crystal	symmetry	functional	result
LaCuSe	P4/nmm	PET-MAD-S 1.6 (machine-learned potential)	volume of the unit cell (Z = 2) 152.2 Å³
SrCuF3	No. 10	PBE	volume of the unit cell 107.6 Å³; number of formula units Z 1
Ga2AlSb3	P3m1	PET-OMat-S (machine-learned potential)	volume of the unit cell (6 atoms) 180.5 Å³
AlCrW2O8	No. 13	r2SCAN+U	volume of the unit cell (Z = 2) 246.7 Å³
ZrAuCd	No. 194	r2SCAN	volume of the unit cell (Z = 2) 119.1 Å³
RhPtAg	No. 10	MACE-MPA-0 (machine-learned potential)	volume of the unit cell (Z = 2) 94.56 Å³
MgCrVO4	Imma	r2SCAN+U	volume of the unit cell (28 atoms) 295.1 Å³
Ag2CdSiS3Te	No. 6	HSE06	volume of the unit cell 395.4 Å³; number of atoms in the cell 16; volume per atom 24.71 Å³
BaH2Br4	No. 43	r2SCAN+rVV10	volume of the unit cell (Z = 8) 1509 Å³
BiThO3(IO3)	Pc	r2SCAN+D4	volume of the unit cell (18 atoms) 274.3 Å³
NaCaScSe3	C2/m	HSE06	volume of the unit cell 571.9 Å³; number of atoms in the cell 24
GaAlO3	No. 161	SevenNet-l3i5+D3(BJ) (machine-learned potential)	volume of the unit cell (hexagonal axes, Z = 6) 276.2 Å³
K2CoO2	No. 14	r2SCAN+U	volume of the unit cell 381.0 Å³; number of atoms in the cell 20
Sc2ZrAs2Se2	No. 47	PET-OMAD-S (machine-learned potential)	volume of the unit cell (7 atoms) 153.0 Å³; volume per atom 21.86 Å³
Mg4In14Sb17	No. 156	r2SCAN+rVV10	volume of the unit cell 1170 Å³; number of atoms in the cell 35
Ga2AlN2As	No. 156	OFR2	volume of the unit cell 85.96 Å³; number of atoms in the cell 6; volume per atom 14.33 Å³
Sr2RuPdZn	Imm2	MACE-MPA-0 (machine-learned potential)	volume of the unit cell (Z = 2) 238.6 Å³
Rb2Cd2Cl3I3	No. 115	PBE	volume of the unit cell (10 atoms) 366.7 Å³
CrMoB	No. 125	PET-OMat-S (machine-learned potential)	volume of the unit cell 261.1 Å³; number of atoms in the cell 24
Na5CaBr7	No. 63	r2SCAN+rVV10	volume of the unit cell (52 atoms) 1379 Å³; volume per atom 26.51 Å³
GaHBr	No. 12	r2SCAN	volume of the unit cell 345.0 Å³; number of atoms in the cell 12
Ni2Te3	No. 167	r2SCAN	volume of the unit cell (hexagonal axes, 30 atoms) 647.4 Å³
ScHfTe2	No. 194	r2SCAN	volume of the unit cell 193.7 Å³; number of atoms in the cell 8; volume per atom 24.21 Å³
TiIr2Ga	I4/mmm	HSE06	volume of the unit cell 113.6 Å³; number of atoms in the cell 8; volume per atom 14.20 Å³
CeHf2N4	Cmcm	r2SCAN	volume of the unit cell (28 atoms) 360.6 Å³
sulfurous anhydride	No. 26	rVV10	volume of the unit cell (Z = 4) 168.2 Å³; volume per atom 14.01 Å³
Ca2SF2	No. 139	PBE0	volume of the unit cell (Z = 2) 166.0 Å³
Lu2Hf5O13	No. 1	HSE06	volume of the unit cell 234.6 Å³; number of formula units Z 1; volume per atom 11.73 Å³
YNi4In6	I-42m	r2SCAN	volume of the unit cell 418.2 Å³; number of atoms in the cell 22; volume per atom 19.01 Å³
NbVO5	No. 11	MACE-MPA-0 (machine-learned potential)	volume of the unit cell 194.1 Å³; number of formula units Z 2; volume per atom 13.86 Å³
Ag5NBr2	No. 166	PBEsol	volume of the unit cell (hexagonal axes, Z = 3) 475.9 Å³
LaPdSn3	I4mm	r2SCAN	volume of the unit cell 257.3 Å³; number of formula units Z 2; volume per atom 25.73 Å³